Calculated properties

When zincblende Si0.5Ge0.5 (F-43m) (biaxial ε∥ = +0.5%, (001) plane) is calculated with DFT (PBEsol), the mean electron mass is 0.28 m_e. We ran r2SCAN meta-GGA on CsCl-type TiFe (lattice parameters set to TiRu values) (remark: doubtful) and found that its net moment is 0.30 μB/atom. When In2GaAs3 (I-4m2) is calculated with DFT (PBEsol), the elastic constant C44 is 39.28 GPa, the Poisson's ratio (Hill average) is 0.283, the Vickers hardness (empirical estimate) is 4.537 GPa, the longitudinal speed of sound in a polycrystal is 4.247 km/s, the transverse speed of sound in a polycrystal is 2.336 km/s and the elastic Debye temperature is 260.5 K. When CaAl2Si2-type BaMg2As2 is calculated with r2SCAN meta-GGA, the energy of formation is -1.15 eV/atom. We ran r2SCAN+rVV10 on Li3Pt2Bi2 (Pmn21) and found that its volume is 18.5 Å³/atom. When the O–Ge pair in 2 µm thick Si doped to 1.2 × 10¹⁵ cm⁻³ is calculated with VASP (PBE, one k-point), the first level above the valence edge is 0.694 eV, the last level's depth under the conduction edge is 0.461 eV and the log10 of the dark current is -16.0 A/cm². We ran r2SCAN meta-GGA on PaCo2Be2 (I4/mmm) and found that its net moment is 0.00 μB/atom. When Ni2Mn3Ti3O12 (R3) (transition: Curie) is calculated with r2SCAN+U fit to orders, the Curie-Weiss temperature by the fit to orders is -32 K.